Calculated properties

compound	space group	case	method	remark	result
HfV3	P4/nmm, No. 129	-	PBEsol	-	density of electronic states g(E) within roughly 0.4 eV on either side of the Fermi level 1.512 states/eV per atom
Fe7C3	Pnma, No. 62	-	B3LYP	it relaxed far from the starting structure	μ_spin(Fe) 2.86 μB
Ag2CdSnSe2S2	Fmm2, No. 42	interstitial H atom, in the growth limit that most favours this defect	r²SCAN+rVV10 with HSE06 band edges	-	defect formation energy at the valence band maximum (q = +1) 0.68 eV; defect formation energy at the valence band maximum (q = 0) 1.57 eV; defect formation energy at the valence band maximum (q = -1) 2.74 eV
Pd8InP2	C2/m, No. 12	-	r²SCAN	-	bare intraband plasma frequency ħω_p 3.92 eV; minimum unscreened plasma energy over polarizations 3.55 eV; lowest plasmon excitation energy 16.11 eV; −ε′/ε″ (633 nm) 0.24; total solar absorptance of an opaque surface 39 %; visible transmittance T_vis at a film thickness of 10 nm 28 %
B19 MoRh	Pmma, No. 51	+2.4% strain applied along the [010] axis	AM05	-	atomic volume 14.4 Å³/atom
Mg2AgInSe4	I-42m, No. 121	at p = 4 GPa	PBEsol	-	atomic volume 24.9 Å³/atom
NaSrTbCl6	P-31c	-	r²SCAN+rVV10	-	CBM effective mass 2.00 m0
PtCu7	Fm-3m	-	r²SCAN	-	atomic volume 12.0 Å³/atom